Computed values

When Ge1 Sb2 Te4 in R3m is calculated with r²SCAN+D4, the exfoliation energy is 17.0 meV/Å² and the exfoliation energy without the dispersion term is 5.96 meV/Å².
We ran r2SCAN on Pd6Au5Bi in Immm and found that its permittivity at 633 nm (ε1) is -8.9 and its permittivity at 633 nm (ε2) is 19.
We ran r²SCANh on C6H4ClNO2 in P1 (at 3 GPa) and found that its calculated band gap is 3.76 eV.
We ran r2SCAN on Pt2Mo-type VNi2 and found that its elastic constant (C44) is 157 GPa, its elastic constant (C55) is 51.7 GPa and its elastic constant (C66) is 144 GPa.
When HoIrSn intermetallic in P-62m is calculated with r2SCAN, the wavelength (dip in reflectance) is 630 nm and the reflectance (dip in reflectance) is 41 %.
We ran HSE06 on strontium tin nitride (SrSnN) in P4/nmm and found that its bulk modulus is 67 GPa.
We ran r2SCAN on Hg4Sn3 in R-3m and found that its energy of formation is 0.12 eV/atom.
When ordered IrPTe0.5S0.5 in P21 is calculated with PBEsol, the bulk modulus is 187 GPa.
When a ZrS3/ZrS2 heterobilayer is calculated with r²SCAN+rVV10 with HSE06 band edges (remark: this method failed a lab check: barrier for holes), the hole barrier from the lower sheet into the upper is -0.346 eV.
We ran r²SCAN+rVV10 shifted to the HSE06 gap on Cl8 Cs1 H2 V1 in C2/m and found that its refractive index at long wavelengths is 2.12, its electronic permittivity is 4.50, its refractive index at 589 nm is 2.56, its birefringence at long wavelengths is 0.070, its birefringence at 589 nm is 0.377 and its onset of direct absorption at 1 per μm is 1.83 eV.
When tin arsenide (Sn4As3) in R-3m is calculated with PBEsol + SOC, the superconducting temperature at other mu star (0.10) is 1.1 K and the superconducting temperature at other mu star (0.16) is 0.24 K.
We ran r²SCAN shifted to the HSE06 gap on LaAuO2 in P63/mmc and found that its refractive index at 589 nm (across c) is 2.25 and its refractive index at 589 nm (along c) is 2.18.
We ran r2SCAN on Pt2Cu5Zn intermetallic in Pbam and found that its states at Fermi level with spin-orbit coupling is 0.21 per eV per atom and its cohesive energy with spin-orbit coupling is 4.15 eV/atom.
We ran PBEsol on TiMnCoPt intermetallic in Pmmm and found that its Young's modulus (Hill average) is 148.1 GPa, its Poisson's ratio (Hill average) is 0.277, its longitudinal speed of sound in a polycrystal is 4.066 km/s, its transverse speed of sound in a polycrystal is 2.259 km/s and its elastic Debye temperature is 318.3 K.
When As1 In1 S1 in P21/m is calculated with PBEsol (remark: doubtful: differences from other cells or methods may come from unequal k-meshes, smearings or other settings), the lowest optical phonon at the zone centre (negative if imaginary) is 29.71 cm⁻¹.
We ran r²SCAN+U and HSE06 on Ag2 Mn1 O8 Sr1 V2 in C2/c and found that its electronic permittivity is 4.21, its ionic permittivity is 8.59, its refractive index is 2.05, its birefringence is 0.047, its reflectance below the gap is 0.119 and its electronic polarisability is 23.3 Å³ per formula unit.
We ran r2SCAN on thallium bismuth sulfide (TlBiS2) in Fd-3m and found that its calculated least direct gap is 0.38 eV. In the lab, TlBiS2 (R-3m) shows a band gap of 0.4 eV.
We ran r2SCAN on ε-ZrH2 in I4/mmm and found that its highest phonon energy is 170 meV.
We ran HSE06 on Ge1 N1 Zr2 in P63/mmc and found that its calculated band gap is 0.00 eV.
We ran a learned potential, harmonic, on a structure that the potential relaxed and DFT didn't on AgSn3 intermetallic in R-3c and found that its lowest optical phonon at Γ (negative if imaginary) by a learned potential is -20 cm⁻¹, its highest phonon at Γ without the LO shift by a learned potential is 125 cm⁻¹, its lowest phonon among the waves that double the cell (negative if imaginary) by a learned potential is -19 cm⁻¹, its most imaginary phonon (negative, or 0 if there is none) by a learned potential is -20 cm⁻¹ and its top of the phonon spectrum by a learned potential is 126 cm⁻¹.
We ran r²SCAN+rVV10 on HfN(100) on Sc2O2S(0001) and found that its shortest distance across is 2.06 Å and its interface dipole is -0.733 eV.
When O7 Rh1 Sb1 Y2 in Imma (at 600 K) is calculated with r2SCAN, the frequency below which heat is carried (50%) is 60 cm-1 and the frequency below which heat is carried (90%) is 199 cm-1.
We ran r2SCAN on Nb3Ir2Pt in P4/mmm and found that its mean Bader basin volume (Nb) is 12.9 Å³, its mean Bader basin volume (Ir) is 18.8 Å³ and its mean Bader basin volume (Pt) is 19.5 Å³.
When MgZn2Al2 intermetallic in I4/mmm is calculated with r2SCAN, the colour CIELAB (L*) is 87, the colour CIELAB (a*) is 2, the colour CIELAB (b*) is -6 and the colour CIELAB (C*) is 6.